First-principles data

- 3R-CuAlO2: PET-OMat-S (machine-learned potential) unit cell volume (hexagonal axes) 122.4 Å³, number of atoms in the cell 12
- ScInN2 in P3m1: PET-OMat-S (machine-learned potential) unit cell volume 61.14 Å³, number of formula units Z 1
- HgAs2O6 in P-31m: r²SCANh unit cell volume (9 atoms) 102.2 Å³
- La3Ni in Pnma: r²SCANh unit cell volume 501.4 Å³, number of formula units Z 4
- Re7Os in P-6m2: PET-OMAD-S (machine-learned potential) unit cell volume (Z = 1) 115.7 Å³
- NaFe47Ge16 in I4/mmm: r²SCAN unit cell volume 1588 Å³, number of formula units Z 2
- BaPd2Al5 in Immm: PBEsol unit cell volume (Z = 2) 310.7 Å³, volume per atom 19.42 Å³
- TaCuZn2 in P4mm: r²SCAN unit cell volume (Z = 1) 56.82 Å³
- YCo2Ge2 in I4/mmm: PET-OMat-S (machine-learned potential) unit cell volume 158.8 Å³, number of formula units Z 2, volume per atom 15.88 Å³
- Ce3Pd3Bi4 in I-43d: rVV10 unit cell volume 1049 Å³, number of atoms in the cell 40
- Hf16Zr7Ge8MoO64 in P-42m: r²SCAN unit cell volume 1040 Å³, number of formula units Z 1
- Cu3Sn in I4/mmm: r²SCAN unit cell volume 112.0 Å³, number of atoms in the cell 8